{"formula": "L10 PtZn", "case": "pressure: 5 GPa", "xc": "LDA", "lowest ω_opt(Γ) (< 0 if imaginary) [cm⁻¹]": 174.0}
{"formula": "AlBNP", "sg": "R3m", "case": "+3% shear strain between [1-100] and [0001]", "xc": "PBEsol on HSE06 bands + spin-orbit coupling", "remark": "doubtful", "μp at 300 K (isotropic average) [cm²/(V s)]": 170.2}
{"formula": "W3S5Te", "sg": "Cm", "case": "2D sheet, 2L", "xc": "PET-MAD-S 1.6+D3(BJ) (machine-learned potential)", "cleavage energy [J/m2]": 0.5}
{"formula": "BaHf2Pd2", "sg": "I4/mmm", "case": "treated as non-magnetic", "xc": "r2SCAN", "volume per atom [Å^3/atom]": 23}
{"formula": "Na4Mg4Bi3Sb", "sg": "Pmc21", "xc": "r2SCAN+rVV10, at 0 K, by one route", "spontaneous polarisation [μC cm⁻²]": 11.0}
{"formula": "B3N2As", "sg": "I-4m2", "case": "(001) biaxial strain, ε∥ = +1.6%, ε⊥ = 0", "xc": "PBE", "calculated smallest direct gap [eV]": 1.115}
{"formula": "EuNi2Si2", "sg": "I4/mmm", "xc": "r2SCAN", "G-modulus [GPa]": 63, "Young modulus [GPa]": 160}
{"formula": "half-Heusler VRuSb", "xc": "r2SCAN, of the electrons alone, at long wavelengths", "refractive index": 5.169, "birefringence δ": 0.000}